First-principles data

| formula | symmetry | functional | mean Bader charge (Sr) [e] | mean Bader charge (Ca) [e] | mean Bader charge (La) [e] |
|---|---|---|---|---|---|
| tetragonal SrCaLa | No. 129 | r²SCAN | 0.40 | 0.16 | -0.54 |